Simulation summary

r²SCAN+rVV10 with HSE06 band edges gives C substituting for Sb (CSb) in Ba2ZnSb2 [Ibam, no. 72] (in the growth that favours it most) (remark: further charges may be stable) a formation energy at the VBM for charge state +1 of 3.56 eV and a formation energy at the VBM for charge state -1 of 4.24 eV.

r²SCAN+rVV10 predicts that PbGa2Br4 [Cmmm] has a K0 of 14 GPa.

r²SCAN predicts that YSi3N5 [P2_12_12_1, no. 19] (at 600 K) has a median free path of the heat carriers of 10 nm, a median group velocity vg of the heat carriers of 3.4 km/s and a τ_median of heat-conducting phonons of 3.4 ps.

r²SCAN's bands fitted to HSE06's (with spin-orbit coupling) predicts that chalcopyrite ZnSiSb2 (temperature: 600, bands: hse06, carriers: holes, doping: 19) has a HSE06 band gap of the underlying bands, including spin–orbit coupling of 1.05 eV.

HSE06+SOC predicts that CB electrons in KNa2BN2 [I4/mmm, no. 139] has a thermoelectric power (TEP) at 900 K with doping of 1e+18 per cubic centimetre of -533 μV/K, a thermoelectric power (TEP) at 900 K with doping of 1e+19 per cubic centimetre of -336 μV/K and a thermoelectric power (TEP) at 900 K with doping of 1e+20 per cubic centimetre of -154 μV/K.

GGA-PBEsol predicts that CaSn2 [R-3m, no. 166] has a lowest zone-center optical phonon frequency (negative if imaginary) of 132.4 cm^-1.

r²SCAN predicts that YMgAl [P6_3/mmc, no. 194] has a Vzz at the Y nucleus of -4.61 ×10²¹ V/m², an Y-site field-gradient asymmetry parameter of 0.00, a Vzz at the Mg nucleus of 0.09 ×10²¹ V/m², a Mg-site field-gradient asymmetry parameter of 0.00, an abs(CQ) for Mg of 0.441 MHz and a position of the highest-frequency peak in the magnesium NQR spectrum of 0.132 MHz.

r²SCAN+SOC gives LaFeNi3Cu [P-6m2, no. 187] a local orbital moment on Ni for spin quantisation along the c axis of 0.029 μB and an orbital magnetic moment of nickel with spins along the a axis of 0.034 μB.

r²SCAN gives Ba2NF [R-3m, no. 166] a B/G of 2.08, a vl of 3.92 km/s, a transverse acoustic velocity of 2.12 km/s, an average speed of sound of 2.37 km/s, a Debye temperature θD of 248 K and a lower limit of lattice thermal conductivity of 0.56 W/m·K.

r²SCAN predicts that neutral O at an interstitial site (O_i) in YPd7Si2 [I4/mmm, no. 139] (30-atom cell, from the pure elements) has a formation enthalpy of 0.0 eV.

r²SCAN+rVV10 gives TiSn3S8 [P2/m, no. 10] a K0 of 36 GPa.

HSE gives Rb2La2IrO7 [R-3c, no. 167] a theoretical direct band gap of 2.24 eV.